First-principles data

1. BaHfPt in P4/nmm: DFT (r2SCAN) maximum ρλ over the transport axes 19.3 ×10⁻¹⁶ Ω m²
2. Ta4VW in Pmmm: DFT (r2SCAN) electronic density of states near the Fermi level (within about 0.4 eV) 1.187 states/eV per atom
3. GaB3Sb2As2 in Cm, +2% uniaxial strain along [010]: PET-OMAD-S (machine-learned potential) lowest zone-center optical phonon frequency (negative if imaginary) 66.99 cm⁻¹
4. CeCd2MnO6 in P21/c: hybrid DFT (HSE06) calculated band gap 3.32 eV
5. SrPdPuS3 in P21/m: DFT (r2SCAN) total magnetic moment per atom 0.75 μB/atom
6. Sc2AuAl3 in Pmm2: DFT (r2SCAN) hyperbolic bandwidth 0.00 eV, mean interband ε″ (800–2500 nm) 32
7. Na2ZnSi2O6 in Fdd2: DFT (r2SCAN) frequency of the most intense IR-active phonon 899 cm⁻¹, intensity of the strongest IR band 653 km/mol, sum of infrared (IR) band intensities 6142 km/mol, maximum polar-mode LO frequency ωLO 1093 cm⁻¹
8. Pd2Ge in Pnma: DFT (r2SCAN) bulk elastic modulus 163 GPa